CaIrCu [Imma, no. 74] / DFT (r2SCAN) / conventional cell volume 204.4 Å³ / number of formula units Z 4
NaScO2 [I41/amd, no. 141] / MACE-MPA-0+D3(BJ) (machine-learned potential) / unit cell volume (16 atoms) 181.4 Å³ / volume per atom 11.34 Å³